Computed values

SnCo (space group P2₁/m) was studied in DFT-HSE06, where its lowest optical phonon at the zone centre (negative if imaginary) equals 96.09 cm⁻¹.
Within DFT-r2SCAN, BiCa₂Sb₂ (space group Immm) (-1.2% (100) biaxial strain) is found to have a lowest optical phonon at the zone centre (negative if imaginary) of 54.27 cm⁻¹.
Within DFT-HSE06, NiAuIn (space group Imma) is found to have a lowest optical phonon at the zone centre (negative if imaginary) of 29.43 cm⁻¹.
Within DFT-PBEsol, NbTiSi₂ (space group Immm) is found to have a lowest optical phonon at the zone centre (negative if imaginary) of 71.46 cm⁻¹.